First-principles data

We ran r2SCAN+D3(BJ) on ordered ZnS₀.₂₅Se₀.₇₅ in P3m1 and found that its unit cell volume is 172.7 Å³ and its number of atoms in the cell is 8. When SnInI₂Br in Cm is calculated with r2SCAN+SOC, the volume of the conventional unit cell is 814.6 Å³ and the number of formula units Z is 4. When NbTiZrN₃ in P3m1 is calculated with PET-OMat-S (machine-learned potential), the volume of the conventional unit cell is 65.47 Å³, the number of formula units Z is 1 and the volume per atom is 10.91 Å³. We ran DFT (PBEsol) on CdHgZnS3 in P21 and found that its volume of the conventional unit cell is 274.4 Å³, its number of formula units Z is 2 and its volume per atom is 22.87 Å³. When CdAcLa₂ in P4/mmm is calculated with r2SCAN+rVV10, the unit cell volume is 134.4 Å³ and the number of atoms in the cell is 4. When ordered ScIn₀.₅Ga₀.₅Se₃ in R3 is calculated with DFT (PBEsol), the volume of the unit cell (hexagonal axes, 30 atoms) is 709.7 Å³. When LaB2N3 in P63/mcm is calculated with DFT (r2SCAN), the unit cell volume (12 atoms) is 138.7 Å³ and the volume per atom is 11.56 Å³. When GaCdSbTe in Pmn2₁ is calculated with DFT (r2SCAN), the volume of the unit cell (Z = 2) is 254.5 Å³. We ran EAM (force field) on TiTa in Cmmm and found that its volume of the unit cell is 71.46 Å³, its number of formula units Z is 2 and its volume per atom is 17.87 Å³. When AuGeAs in C2 is calculated with hybrid DFT (HSE06), the volume of the conventional unit cell is 261.9 Å³ and the number of atoms in the cell is 12. When Ga₆NSb₅ in Cm is calculated with DFT (r2SCAN), the conventional cell volume (Z = 2) is 609.9 Å³. When Ga₂InAlPSb₃ in Pm is calculated with DFT (PBEsol), the volume of the conventional unit cell is 223.2 Å³ and the number of formula units Z is 1. We ran DFT (PBEsol) on Tl₃CdSr₄ in I4/mmm and found that its cell volume V (Z = 2) is 515.2 Å³. When WNi3 in I4/mmm is calculated with optPBE-vdW, the volume of the unit cell is 96.36 Å³ and the number of formula units Z is 2. When MoAl₂O₆ in P4₂/mcm is calculated with DFT (r2SCAN), the unit-cell volume is 182.3 Å³ and the number of atoms in the cell is 18. When Ce3Re2N6 in I4/mmm is calculated with DFT (r2SCAN), the unit-cell volume (22 atoms) is 292.6 Å³ and the volume per atom is 13.30 Å³. We ran r2SCAN+U on Cu₂RaO₄ in Cmmm and found that its cell volume V (Z = 2) is 232.3 Å³. When Ge₂CTe₆ in C222 is calculated with MACE-MPA-0 (machine-learned potential), the unit cell volume is 742.5 Å³, the number of atoms in the cell is 18 and the volume per atom is 41.25 Å³. We ran DFT (r2SCAN) on SnCoZr in P6̄2m and found that its volume of the conventional unit cell (Z = 3) is 158.7 Å³ and its volume per atom is 17.63 Å³. When PdNiCo₄ in Amm2 is calculated with DFT (r2SCAN), the conventional cell volume (12 atoms) is 137.5 Å³ and the volume per atom is 11.46 Å³. When NiLuSi₃ in I4mm is calculated with DFT (r2SCAN), the volume of the conventional unit cell (Z = 2) is 152.0 Å³. When Ti2SiN4 in I-42d is calculated with DFT (PBE), the volume of the conventional unit cell is 308.9 Å³, the number of formula units Z is 4 and the volume per atom is 11.03 Å³. We ran r2SCANh on GaNaTe₂ in Pna2₁ and found that its volume of the unit cell (Z = 4) is 546.1 Å³. When Pt₂KAs₂ in I4/mmm is calculated with PET-OMat-S (machine-learned potential), the cell volume is 240.9 Å³ and the number of atoms in the cell is 10.